Computed values

AlN₂Sc (No. 166), under biaxial strain of -0.8% in the (0001) plane by PBEsol → lowest optical phonon at the zone centre (negative if imaginary) 220.4 cm⁻¹, mean lattice thermal conductivity at 300 K 29.34 W/(m K), lattice thermal conductivity across the c axis at 300 K 29.66 W/(m K), lattice thermal conductivity along the c axis at 300 K 28.70 W/(m K), mean lattice thermal conductivity at 300 K with a single isotope of each element 29.35 W/(m K)
MgIn2As2 (R-3m) by PET-MAD-S 1.6 (machine-learned potential) → lowest optical phonon at the zone centre (negative if imaginary) 57.42 cm⁻¹
TiTaWAl5 (P4/mmm) by PET-OMAD-S (machine-learned potential) → lowest optical phonon at the zone centre (negative if imaginary) 117.3 cm⁻¹
TiCoCu2 (P4mm) by PBEsol → lowest optical phonon at the zone centre (negative if imaginary) 156.5 cm⁻¹
Ta2NbN3 (P-6) by MACE-MPA-0 (machine-learned potential) → lowest optical phonon at the zone centre (negative if imaginary) 80.83 cm⁻¹
alpha-tungsten carbide, under biaxial strain of +2.25% in the (101̄0) plane by r2SCAN → lowest optical phonon at the zone centre (negative if imaginary) 500.2 cm⁻¹
AlMoTaW (No. 216) by r2SCAN → lowest optical phonon at the zone centre (negative if imaginary) 103.8 cm⁻¹
CaSe₂Zn (No. 156) by PBE → lowest optical phonon at the zone centre (negative if imaginary) 42.26 cm⁻¹, mean electronic relative permittivity 5.709, long-wavelength refractive index (mean over directions) 2.389
Si2As2O (Cmc21) by SevenNet-0+D3(BJ) (machine-learned potential) (remark: doubtful: it relaxed to a cell whose proportions differ from the given one's by over 8%) → lowest optical phonon at the zone centre (negative if imaginary) 53.08 cm⁻¹
wurtzite ZnO (P63mc), -2.4% biaxial strain in the (0001) plane by Tersoff (force field) → lowest optical phonon at the zone centre (negative if imaginary) -73.09 cm⁻¹
MgO (magnesium oxide), under biaxial strain of -1.2% in the (001) plane by PBEsol → lowest optical phonon at the zone centre (negative if imaginary) 356.1 cm⁻¹
double perovskite barium magnesium tungstate (No. 225), 2.5 GPa by PBEsol → lowest optical phonon at the zone centre (negative if imaginary) 123.3 cm⁻¹, mean lattice thermal conductivity at 300 K 7.109 W/(m K), mean lattice thermal conductivity at 300 K with a single isotope of each element 7.197 W/(m K)
VZn₃ (No. 221) by LDA → lowest optical phonon at the zone centre (negative if imaginary) 162.9 cm⁻¹
FeNi₂ (No. 139) by PBEsol → lowest optical phonon at the zone centre (negative if imaginary) 185.2 cm⁻¹
MgSiO₃ (magnesium metasilicate) (No. 167) by MACE-MPA-0+D3(BJ) (machine-learned potential) → lowest optical phonon at the zone centre (negative if imaginary) 133.5 cm⁻¹
Ca2NCl (R-3m) by vdW-DF2 → lowest optical phonon at the zone centre (negative if imaginary) 122.9 cm⁻¹
kotulskite (palladium monotelluride) (No. 194) by PET-OMAD-S (machine-learned potential) → lowest optical phonon at the zone centre (negative if imaginary) 83.59 cm⁻¹
hcp silver, 3 GPa by PBEsol → lowest optical phonon at the zone centre (negative if imaginary) 72.45 cm⁻¹, resistivity from phonons at 300 K (in the basal plane) 1.842 μΩ cm, resistivity from phonons at 300 K (along c) 1.775 μΩ cm, electron-phonon coupling constant λ 0.136, electrons' mean free path at 300 K 47.53 nm [observed: Ag (Fm-3m) at ambient pressure: resistivity 1.59 μΩ cm (bulk), resistivity 1.6 μΩ cm (300 K), electron–phonon coupling constant 0.1 (empirical, from tunnelling, Tc and specific heat)]
CuPSr (No. 194) by LDA → lowest optical phonon at the zone centre (negative if imaginary) 100.4 cm⁻¹
Al₄As₃Sb (No. 121) by PBEsol → lowest optical phonon at the zone centre (negative if imaginary) 81.23 cm⁻¹, mean lattice thermal conductivity at 300 K 37.08 W/(m K), lattice thermal conductivity across the c axis at 300 K 38.64 W/(m K), lattice thermal conductivity along the c axis at 300 K 33.95 W/(m K), mean lattice thermal conductivity at 300 K with a single isotope of each element 37.49 W/(m K)
15R-silicon carbide (No. 160) by PBEsol → lowest optical phonon at the zone centre (negative if imaginary) 161.4 cm⁻¹, lattice thermal conductivity across the c axis at 300 K 417.4 W/(m K) [observed: SiC (6H, P63mc): thermal conductivity 4.9 W/(cm K) (in the basal plane, 298 K)]
CdAs₂ (cadmium diarsenide) (No. 98), under biaxial strain of -1.6% in the (001) plane by PBEsol → lowest optical phonon at the zone centre (negative if imaginary) 48.81 cm⁻¹
PtCu3 (Pm-3m), +1.5% biaxial strain in the (111) plane, other dimensions held by MEAM (force field) → lowest optical phonon at the zone centre (negative if imaginary) 98.07 cm⁻¹
AlB2-type yttrium diboride (No. 191), under biaxial strain of +0.75% in the (101̄0) plane by r2SCAN → lowest optical phonon at the zone centre (negative if imaginary) 343.0 cm⁻¹, electron-phonon coupling constant λ 0.423, electrons' mean free path at 300 K 9.381 nm
rutile-type cobalt(II) fluoride, keeping the MnF₂ lattice by MACE-MPA-0 (machine-learned potential) → lowest optical phonon at the zone centre (negative if imaginary) 124.6 cm⁻¹
AlAs₂B (No. 160), 10 GPa by PBEsol → lowest optical phonon at the zone centre (negative if imaginary) 68.99 cm⁻¹
zinc-blende ZnS (F-43m), +1.2% biaxial strain in the (001) plane by Stillinger-Weber (force field) → lowest optical phonon at the zone centre (negative if imaginary) 468.3 cm⁻¹
BiNa₂O₆Ta (No. 123) by PBEsol → lowest optical phonon at the zone centre (negative if imaginary) -192.1 cm⁻¹
WTaAl2 (P4/mmm), on the lattice of TiTaAl2 by LDA → lowest optical phonon at the zone centre (negative if imaginary) 77.64 cm⁻¹
γ-titanium aluminide by LDA → lowest optical phonon at the zone centre (negative if imaginary) 274.3 cm⁻¹
Heusler AlHfPd₂ (No. 225) by LDA → lowest optical phonon at the zone centre (negative if imaginary) 81.47 cm⁻¹
Cu₃Zn₂ (No. 71) by PET-OMat-S (machine-learned potential) → lowest optical phonon at the zone centre (negative if imaginary) 88.26 cm⁻¹